Computed values

BaRh2B2 (space group I4/mmm) was studied in r2SCAN with spin–orbit coupling (remark: The undoped crystal's own electrons and holes change the coefficient by 10 μV/K or more up to 10²¹ per cm³ at 300 K, up to 10²¹ at 600 K and up to 10²¹ at 900 K, and the second set's often at heavier doping and lower temperature too. Those values hang on the overlap, and on giving electrons and holes the same relaxation time. r2SCAN can close a real gap), where its intrinsic σ/τ at 300 K equals 190 ×10¹⁸ per Ω m s, its intrinsic σ/τ at 600 K equals 200 ×10¹⁸ per Ω m s and its intrinsic σ/τ at 900 K equals 210 ×10¹⁸ per Ω m s.
monoclinic Ba₂O₂Sb₂Se₃ (space group C2/m, monoclinic) was studied in HSE06 with spin–orbit coupling, where its undoped electrical conductivity over relaxation time along the best-conducting direction at 900 K equals 0.0053 ×10¹⁸ per Ω m s, its undoped electrical conductivity over relaxation time along the second principal axis at 900 K equals 0.0022 ×10¹⁸ per Ω m s and its electrical conductivity divided by relaxation time (undoped, third-best conducting axis, 900 K) equals 0.00040 ×10¹⁸ per Ω m s.
Within r2SCAN with spin–orbit coupling, monoclinic Ag₂GeHgSSe₃ (space group Cm, monoclinic) (remark: The undoped crystal's own electrons and holes change the coefficient by 10 μV/K or more up to 10¹⁹ per cm³ at 600 K and up to 10²⁰ at 900 K, and the second set's often at heavier doping and lower temperature too. Those values, of which some even have their sign reversed, hang on the gap, and on giving electrons and holes the same relaxation time. r2SCAN usually makes a gap too narrow. HSE06 gives these bands a gap of 0.82 eV) is found to have an undoped electrical conductivity over relaxation time along the best-conducting direction at 300 K of 0.0043 ×10¹⁸ per Ω m s, an undoped electrical conductivity over relaxation time along the best-conducting direction at 600 K of 0.26 ×10¹⁸ per Ω m s, an undoped electrical conductivity over relaxation time along the best-conducting direction at 900 K of 1.3 ×10¹⁸ per Ω m s, an undoped electrical conductivity over relaxation time along the second principal axis at 300 K of 0.0026 ×10¹⁸ per Ω m s, an undoped electrical conductivity over relaxation time along the second principal axis at 600 K of 0.17 ×10¹⁸ per Ω m s and an undoped electrical conductivity over relaxation time along the second principal axis at 900 K of 0.84 ×10¹⁸ per Ω m s.
Within HSE06 with spin–orbit coupling, trigonal As₂S₆Sn₃ (space group P3̄, trigonal) is found to have an intrinsic σ/τ at 600 K of 0.0054 ×10¹⁸ per Ω m s and an intrinsic σ/τ at 900 K of 0.11 ×10¹⁸ per Ω m s.
trigonal AgAsO₆Te (space group P3̄1c, trigonal) was studied in r2SCAN with spin–orbit coupling (remark: The undoped crystal's own electrons and holes change the coefficient by 10 μV/K or more up to 10¹⁸ per cm³ at 600 K and up to 10¹⁹ at 900 K, and the second set's often at heavier doping and lower temperature too. Those values, of which some even have their sign reversed, hang on the gap, and on giving electrons and holes the same relaxation time. r2SCAN usually makes a gap too narrow. HSE06 gives these bands a gap of 2.06 eV), where its intrinsic σ/τ at 600 K equals 0.0053 ×10¹⁸ per Ω m s and its intrinsic σ/τ at 900 K equals 0.13 ×10¹⁸ per Ω m s.
Ti2InC (space group P63/mmc) was studied in r2SCAN with spin–orbit coupling (remark: The undoped crystal's own electrons and holes change the coefficient by 10 μV/K or more up to 10²¹ per cm³ at 300 K, up to 10²¹ at 600 K and up to 10²¹ at 900 K, and the second set's often at heavier doping and lower temperature too. Those values hang on the overlap, and on giving electrons and holes the same relaxation time. r2SCAN can close a real gap. HSE06 gives these bands no gap), where its intrinsic σ/τ at 300 K equals 270 ×10¹⁸ per Ω m s, its intrinsic σ/τ at 600 K equals 270 ×10¹⁸ per Ω m s and its intrinsic σ/τ at 900 K equals 270 ×10¹⁸ per Ω m s.
Within r2SCAN with spin–orbit coupling, orthorhombic Cu₂S₂SeSn (space group Cmc2₁, orthorhombic) (remark: The undoped crystal's own electrons and holes change the coefficient by 10 μV/K or more up to 10¹⁹ per cm³ at 300 K, up to 10²⁰ at 600 K and up to 10²⁰ at 900 K, and the second set's often at heavier doping and lower temperature too. Those values, of which some even have their sign reversed, hang on the gap, and on giving electrons and holes the same relaxation time. r2SCAN usually makes a gap too narrow. HSE06 gives these bands a gap of 0.60 eV) is found to have an intrinsic a-axis conductivity per unit relaxation time (σ_a/τ) at T = 300 K of 0.41 ×10¹⁸ per Ω m s, an intrinsic a-axis conductivity per unit relaxation time (σ_a/τ) at T = 600 K of 1.3 ×10¹⁸ per Ω m s, an intrinsic a-axis conductivity per unit relaxation time (σ_a/τ) at T = 900 K of 2.7 ×10¹⁸ per Ω m s, a b-axis electrical conductivity per relaxation time σ/τ of the undoped material at 300 K of 0.88 ×10¹⁸ per Ω m s, a b-axis electrical conductivity per relaxation time σ/τ of the undoped material at 600 K of 2.2 ×10¹⁸ per Ω m s and a b-axis electrical conductivity per relaxation time σ/τ of the undoped material at 900 K of 4.1 ×10¹⁸ per Ω m s.
PdSnS3 (space group C2/m) was studied in r2SCAN with spin–orbit coupling (remark: The undoped crystal's own electrons and holes change the coefficient by 10 μV/K or more up to 10¹⁸ per cm³ at 900 K, and the second set's often at heavier doping and lower temperature too. Those values hang on the gap, and on giving electrons and holes the same relaxation time. r2SCAN usually makes a gap too narrow. HSE06 gives these bands a gap of 1.97 eV), where its intrinsic σ/τ at 600 K equals 8.6e-05 ×10¹⁸ per Ω m s and its intrinsic σ/τ at 900 K equals 0.0065 ×10¹⁸ per Ω m s.
rhombohedral Bi₂Ge₂Te₅ (space group R3m, rhombohedral) was studied in r2SCAN with spin–orbit coupling (remark: The undoped crystal's own electrons and holes change the coefficient by 10 μV/K or more up to 10¹⁹ per cm³ at 300 K, up to 10²⁰ at 600 K and up to 10²⁰ at 900 K, and the second set's often at heavier doping and lower temperature too. Those values, of which some even have their sign reversed, hang on the overlap, and on giving electrons and holes the same relaxation time. r2SCAN can close a real gap. HSE06 gives these bands no gap), where its intrinsic a-axis conductivity per unit relaxation time (σ_a/τ) at T = 300 K equals 6.6 ×10¹⁸ per Ω m s, its intrinsic a-axis conductivity per unit relaxation time (σ_a/τ) at T = 600 K equals 11 ×10¹⁸ per Ω m s and its intrinsic a-axis conductivity per unit relaxation time (σ_a/τ) at T = 900 K equals 15 ×10¹⁸ per Ω m s.
Within HSE06 with spin–orbit coupling, hexagonal C₃Ca₃IrN₃ (space group P6₃/m, hexagonal) is found to have an intrinsic σ/τ at 900 K of 0.0022 ×10¹⁸ per Ω m s.
Within r2SCAN with spin–orbit coupling, tetragonal CaCu₄P₂ (space group P4₂/mnm, tetragonal) (remark: The undoped crystal's own electrons and holes change the coefficient by 10 μV/K or more up to 10²¹ per cm³ at 300 K, up to 10²¹ at 600 K and up to 10²¹ at 900 K, and the second set's often at heavier doping and lower temperature too. Those values, of which some even have their sign reversed, hang on the overlap, and on giving electrons and holes the same relaxation time. r2SCAN can close a real gap) is found to have an intrinsic a-axis conductivity per unit relaxation time (σ_a/τ) at T = 300 K of 130 ×10¹⁸ per Ω m s, an intrinsic a-axis conductivity per unit relaxation time (σ_a/τ) at T = 600 K of 130 ×10¹⁸ per Ω m s, an intrinsic a-axis conductivity per unit relaxation time (σ_a/τ) at T = 900 K of 140 ×10¹⁸ per Ω m s, an undoped electrical conductivity over relaxation time along the c axis at 300 K of 320 ×10¹⁸ per Ω m s, an undoped electrical conductivity over relaxation time along the c axis at 600 K of 320 ×10¹⁸ per Ω m s and an undoped electrical conductivity over relaxation time along the c axis at 900 K of 320 ×10¹⁸ per Ω m s.
monoclinic AgInTe₃Zn (space group Cm, monoclinic) was studied in r2SCAN with spin–orbit coupling (remark: The undoped crystal's own electrons and holes change the coefficient by 10 μV/K or more up to 10¹⁸ per cm³ at 600 K and up to 10¹⁹ at 900 K, and the second set's often at heavier doping and lower temperature too. Those values hang on the gap, and on giving electrons and holes the same relaxation time. r2SCAN usually makes a gap too narrow. HSE06 gives these bands a gap of 0.87 eV), where its intrinsic σ/τ at 300 K equals 7.6e-05 ×10¹⁸ per Ω m s, its intrinsic σ/τ at 600 K equals 0.025 ×10¹⁸ per Ω m s and its intrinsic σ/τ at 900 K equals 0.22 ×10¹⁸ per Ω m s.
Within r2SCAN with spin–orbit coupling, orthorhombic Ga₂Se₄Sn (space group Cccm, orthorhombic) is found to have an intrinsic σ/τ at 900 K of 0.00048 ×10¹⁸ per Ω m s.
monoclinic PbSe₄Tl₂Zr (space group C2/c, monoclinic) was studied in r2SCAN with spin–orbit coupling (remark: The undoped crystal's own electrons and holes change the coefficient by 10 μV/K or more up to 10¹⁸ per cm³ at 900 K, and the second set's often at heavier doping and lower temperature too. Those values hang on the gap, and on giving electrons and holes the same relaxation time. r2SCAN usually makes a gap too narrow. HSE06 gives these bands a gap of 0.82 eV), where its intrinsic σ/τ at 300 K equals 3.9e-06 ×10¹⁸ per Ω m s, its intrinsic σ/τ at 600 K equals 0.0052 ×10¹⁸ per Ω m s and its intrinsic σ/τ at 900 K equals 0.075 ×10¹⁸ per Ω m s.
rhombohedral antimony(III) selenide (space group R3̄c, rhombohedral) was studied in r2SCAN with spin–orbit coupling (remark: The undoped crystal's own electrons and holes change the coefficient by 10 μV/K or more up to 10¹⁸ per cm³ at 300 K, up to 10¹⁹ at 600 K and up to 10²⁰ at 900 K, and the second set's often at heavier doping and lower temperature too. Those values, of which some even have their sign reversed, hang on the gap, and on giving electrons and holes the same relaxation time. r2SCAN usually makes a gap too narrow. HSE06 gives these bands a gap of 0.30 eV), where its intrinsic σ/τ at 300 K equals 0.49 ×10¹⁸ per Ω m s, its intrinsic σ/τ at 600 K equals 3.1 ×10¹⁸ per Ω m s and its intrinsic σ/τ at 900 K equals 6.9 ×10¹⁸ per Ω m s.
tetragonal AuBr₃Cs perovskite was studied in HSE06 with spin–orbit coupling, where its intrinsic a-axis conductivity per unit relaxation time (σ_a/τ) at T = 600 K equals 0.025 ×10¹⁸ per Ω m s, its intrinsic a-axis conductivity per unit relaxation time (σ_a/τ) at T = 900 K equals 0.42 ×10¹⁸ per Ω m s, its undoped electrical conductivity over relaxation time along the c axis at 600 K equals 0.0017 ×10¹⁸ per Ω m s and its undoped electrical conductivity over relaxation time along the c axis at 900 K equals 0.027 ×10¹⁸ per Ω m s.
orthorhombic CuO₄V (space group Imma, orthorhombic) was studied in r2SCAN with spin–orbit coupling (remark: The undoped crystal's own electrons and holes change the coefficient by 10 μV/K or more up to 10¹⁹ per cm³ at 600 K and up to 10²⁰ at 900 K, and the second set's often at heavier doping and lower temperature too. Those values hang on the gap, and on giving electrons and holes the same relaxation time. r2SCAN usually makes a gap too narrow. HSE06 gives these bands a gap of 1.88 eV), where its intrinsic a-axis conductivity per unit relaxation time (σ_a/τ) at T = 300 K equals 0.00069 ×10¹⁸ per Ω m s, its intrinsic a-axis conductivity per unit relaxation time (σ_a/τ) at T = 600 K equals 0.16 ×10¹⁸ per Ω m s, its intrinsic a-axis conductivity per unit relaxation time (σ_a/τ) at T = 900 K equals 1.2 ×10¹⁸ per Ω m s, its b-axis electrical conductivity per relaxation time σ/τ of the undoped material at 300 K equals 0.0024 ×10¹⁸ per Ω m s, its b-axis electrical conductivity per relaxation time σ/τ of the undoped material at 600 K equals 0.49 ×10¹⁸ per Ω m s and its b-axis electrical conductivity per relaxation time σ/τ of the undoped material at 900 K equals 3.2 ×10¹⁸ per Ω m s.
Within HSE06 with spin–orbit coupling, Cu2ZrTeSe2 (space group C2/m) is found to have an electrical conductivity divided by relaxation time (undoped, third-best conducting axis, 300 K) of 8.6e-06 ×10¹⁸ per Ω m s, an electrical conductivity divided by relaxation time (undoped, third-best conducting axis, 600 K) of 0.0052 ×10¹⁸ per Ω m s and an electrical conductivity divided by relaxation time (undoped, third-best conducting axis, 900 K) of 0.051 ×10¹⁸ per Ω m s.
monoclinic ordered Sc₂Te₂.₅S₀.₅ (space group C2/m, monoclinic) was studied in r2SCAN with spin–orbit coupling (remark: The undoped crystal's own electrons and holes change the coefficient by 10 μV/K or more up to 10²¹ per cm³ at 300 K, up to 10²¹ at 600 K and up to 10²¹ at 900 K, and the second set's often at heavier doping and lower temperature too. Those values, of which some even have their sign reversed, hang on the overlap, and on giving electrons and holes the same relaxation time. r2SCAN can close a real gap), where its undoped electrical conductivity over relaxation time along the best-conducting direction at 300 K equals 58 ×10¹⁸ per Ω m s, its undoped electrical conductivity over relaxation time along the best-conducting direction at 600 K equals 64 ×10¹⁸ per Ω m s, its undoped electrical conductivity over relaxation time along the best-conducting direction at 900 K equals 71 ×10¹⁸ per Ω m s, its undoped electrical conductivity over relaxation time along the second principal axis at 300 K equals 40 ×10¹⁸ per Ω m s, its undoped electrical conductivity over relaxation time along the second principal axis at 600 K equals 42 ×10¹⁸ per Ω m s and its undoped electrical conductivity over relaxation time along the second principal axis at 900 K equals 45 ×10¹⁸ per Ω m s.
Within r2SCAN with spin–orbit coupling, Ba2SiP2 (space group P21/c) (remark: The undoped crystal's own electrons and holes change the coefficient by 10 μV/K or more up to 10¹⁸ per cm³ at 600 K and up to 10¹⁹ at 900 K, and the second set's often at heavier doping and lower temperature too. Those values, of which some even have their sign reversed, hang on the gap, and on giving electrons and holes the same relaxation time. r2SCAN usually makes a gap too narrow. HSE06 gives these bands a gap of 0.80 eV) is found to have an intrinsic σ/τ at 300 K of 4e-05 ×10¹⁸ per Ω m s, an intrinsic σ/τ at 600 K of 0.023 ×10¹⁸ per Ω m s and an intrinsic σ/τ at 900 K of 0.25 ×10¹⁸ per Ω m s.
orthorhombic CuInSTe (space group I2₁2₁2₁, orthorhombic) was studied in HSE06 with spin–orbit coupling, where its intrinsic a-axis conductivity per unit relaxation time (σ_a/τ) at T = 600 K equals 0.0026 ×10¹⁸ per Ω m s, its intrinsic a-axis conductivity per unit relaxation time (σ_a/τ) at T = 900 K equals 0.050 ×10¹⁸ per Ω m s, its b-axis electrical conductivity per relaxation time σ/τ of the undoped material at 600 K equals 0.0024 ×10¹⁸ per Ω m s, its b-axis electrical conductivity per relaxation time σ/τ of the undoped material at 900 K equals 0.049 ×10¹⁸ per Ω m s, its undoped electrical conductivity over relaxation time along the c axis at 600 K equals 0.0021 ×10¹⁸ per Ω m s and its undoped electrical conductivity over relaxation time along the c axis at 900 K equals 0.044 ×10¹⁸ per Ω m s.
tetragonal Sn₃Sr₅ (space group I4/mcm, tetragonal) was studied in HSE06 with spin–orbit coupling, where its intrinsic a-axis conductivity per unit relaxation time (σ_a/τ) at T = 300 K equals 4.9 ×10¹⁸ per Ω m s, its intrinsic a-axis conductivity per unit relaxation time (σ_a/τ) at T = 600 K equals 9.2 ×10¹⁸ per Ω m s, its intrinsic a-axis conductivity per unit relaxation time (σ_a/τ) at T = 900 K equals 15 ×10¹⁸ per Ω m s and its undoped electrical conductivity over relaxation time along the c axis at 300 K equals 6.7 ×10¹⁸ per Ω m s.
Within r2SCAN with spin–orbit coupling, orthorhombic BCuSSe (space group I2₁2₁2₁, orthorhombic) is found to have an intrinsic σ/τ at 900 K of 0.00014 ×10¹⁸ per Ω m s.
Within HSE06 with spin–orbit coupling, cubic ordered Mg₀.₂₅Cd₀.₇₅Te (space group P4̄3m, cubic) is found to have an intrinsic σ/τ at 900 K of 0.00011 ×10¹⁸ per Ω m s.